DFT results

BiSiTe$_{3}$ (space group R-3), gap: HSE06, wavelength: 365, period: 100, width: 30, height: 150 by an index that was given by hand (remark: with an index that was given by hand) → ER of the wire-grid polarizer (WGP) at 365 nm 60.7 dB, optical transmission through the wire-grid polarizer (WGP) at 365 nm 58 %, n$_{film}$(365 nm) 3.97, extinction coefficient k of the film at 365 nm 2.39
O$_{4}$SnV (space group P-42$_{1}$m) by Meep, on r²SCAN+U with the gap of HSE06 → ER of the wire-grid polarizer (WGP) at 365 nm 2.3 dB, optical transmission through the wire-grid polarizer (WGP) at 365 nm 92 %
Re$_{3}$TaTi$_{2}$ (space group P4/mmm) by Meep, on r²SCAN → ER of the wire-grid polarizer (WGP) at 365 nm 55.2 dB, optical transmission through the wire-grid polarizer (WGP) at 365 nm 57 %